First-principles data

Task: estimate the PBEsol result for intermetallic TiAl7 in No. 225.
Answer: unit cell volume (32 atoms) 509.9 Å³ and volume per atom 15.94 Å³

Q: What does LDA give for Zr2Pt2Se7Te in No. 156?
A: The unit cell volume is 267.5 Å³ and the number of formula units Z is 1.

Q: What does r²SCAN+rVV10 give for RaRhCuH6 in C2/m?
A: The unit cell volume is 442.8 Å³ and the number of formula units Z is 4.

Q: What does PET-MAD-S 1.6 (machine-learned potential) give for Hg2NI in P63/mmc?
A: The unit cell volume (Z = 4) is 455.9 Å³.

Q: What does SevenNet-l3i5 (machine-learned potential) give for intermetallic CrPd2Ni in No. 119?
A: The unit cell volume is 109.4 Å³ and the number of formula units Z is 2.

Task: estimate the PET-OMATPES (a learned potential that was trained on r²SCAN), at its own relaxed structure and not DFT's result for CsOH in No. 36.
Answer: unit cell volume (12 atoms) 221.8 Å³

Q: What does HSE06 give for CdHg2Zn2Te5 in I-4m2?
A: The unit cell volume is 654.1 Å³ and the number of atoms in the cell is 20.

Q: What does rev-vdW-DF2 give for GeSn2C2 in No. 160?
A: The unit cell volume (hexagonal axes, Z = 6) is 521.4 Å³.

Q: What does r²SCAN+SOC give for the yttrium hafnium nitride Y2HfN3 in No. 164?
A: The unit cell volume (Z = 1) is 80.48 Å³ and the volume per atom is 13.41 Å³.

Q: What does PBEsol give for Ni3Sn in Fm-3m?
A: The unit cell volume (Z = 4) is 199.6 Å³ and the volume per atom is 12.48 Å³.

Q: What does HSE06 give for intermetallic HfTaCu in No. 129?
A: The unit cell volume is 104.5 Å³ and the number of formula units Z is 2.

Q: What does LDA give for Zn2SiO4 in No. 164?
A: The unit cell volume (Z = 2) is 144.1 Å³.

Q: What does r2SCAN give for TiGeO4 in No. 12?
A: The unit cell volume (Z = 4) is 261.3 Å³.

Task: estimate the r2SCAN result for the actinium cobalt oxide Ac3CoO6 in No. 36.
Answer: unit cell volume (Z = 4) 695.6 Å³

Q: What does r²SCAN+rVV10 give for La2BNI2 in Cm?
A: The unit cell volume (Z = 2) is 346.8 Å³ and the volume per atom is 28.90 Å³.

Q: What does r²SCAN+SOC give for the tantalum molybdenum zinc carbide Ta3MoZn2C2 in No. 156?
A: The unit cell volume is 111.9 Å³, the number of atoms in the cell is 8 and the volume per atom is 13.99 Å³.

Task: estimate the r²SCAN+rVV10 result for KEuZnS3 in Cmcm.
Answer: unit cell volume (24 atoms) 597.6 Å³

Q: What does LDA give for WSTe in P-3m1?
A: The unit cell volume (Z = 2) is 122.1 Å³.

Q: What does PET-MAD-S 1.6 (machine-learned potential) give for the scandium yttrium gallium nitride Sc3Y2GaN6 in No. 156?
A: The unit cell volume is 172.9 Å³ and the number of formula units Z is 1.

Task: estimate the PET-MAD-S 1.6 (machine-learned potential) result for Ag2SnS2Se in No. 36.
Answer: unit cell volume 614.6 Å³ and number of atoms in the cell 24

Task: estimate the HSE06 result for CsRb2NbSe3Te in No. 8.
Answer: unit cell volume (Z = 2) 653.0 Å³ and volume per atom 40.81 Å³

Task: estimate the r²SCAN+rVV10 result for the lithium bismuth sulfide Li7BiS2 in No. 139.
Answer: unit cell volume (Z = 2) 333.4 Å³ and volume per atom 16.67 Å³

Q: What does r²SCAN+rVV10 give for Ga2TeSe in No. 156?
A: The unit cell volume is 219.0 Å³ and the number of formula units Z is 2.

Q: What does PET-OMat-S (machine-learned potential) give for PbB2Se4 in No. 97?
A: The unit cell volume is 320.1 Å³ and the number of atoms in the cell is 14.